First-principles data

[HSE06] Ba₂ZnSn [P2₁/m, #11], Ge-on-Sn substitution, 1/8 substitution: computed gap between the highest occupied and lowest unoccupied levels = 0.000 eV
[HSE06+D3(BJ)] 2H-MoSe₂, vanadium-on-Mo substitution, x_V = 25%: computed gap between the highest occupied and lowest unoccupied levels = 0.376 eV, M_tot per cell = 0.998 Bohr magnetons, maximum site-projected spin moment = 1.204 Bohr magnetons
[PBEsol] Hg₂ZnSTe₂ [I-4m2, #119], Sb-on-S substitution, 1/5 substitution: computed gap between the highest occupied and lowest unoccupied levels = 0.000 eV
[DD-r²SCANH] MgZnSiO4 [Pmc21], Ag substituting for Mg, 1 in 4: computed gap between the highest occupied and lowest unoccupied levels = 3.197 eV, M_tot per cell = 1 Bohr magnetons, maximum site-projected spin moment = 0.515 Bohr magnetons
[optB86b-vdW] In₂Ga₅Sb₇ [P1, #1], neutral interstitial Li atom, supercell size: 28 atoms: computed gap between the highest occupied and lowest unoccupied levels = 0.000 eV
[HSE06+D3(BJ)] Ge2VF8 [C2/m]: computed gap between the highest occupied and lowest unoccupied levels = 2.704 eV, maximum site-projected spin moment = 0.847 Bohr magnetons
[SOGGA] Pb₃SSe₂ [C2/c, #15], neutral native Se interstitial, supercell size: 36 atoms: computed gap between the highest occupied and lowest unoccupied levels = 0.102 eV
[LDA] eulytite (Bi₄Si₃O₁₂), vanadium-on-Bi substitution, 1/8 substitution: computed gap between the highest occupied and lowest unoccupied levels = 0.000 eV